When layered CrLiO₂ (spins antiparallel between neighbouring (0001) planes) is calculated with r²SCAN (remark: doubtful: it includes the strain energy of another functional's geometry), the energy relative to the ferromagnetic start is -0.07 meV per Cr atom.